In6Se7 (P21/m), interstitial H, in the growth that favours it most by r2SCAN+rVV10 with HSE06 band edges (remark: further charges may be stable) => formation energy with Fermi level at valence band top (charge +1) 1.25 eV
Rb2Ni3InF12 (R-3m) by r2SCAN+U => nearest neighbours (Ni–F) 1.91 Å, nearest neighbours (In–F) 2.08 Å, nearest neighbours (Rb–F) 3.11 Å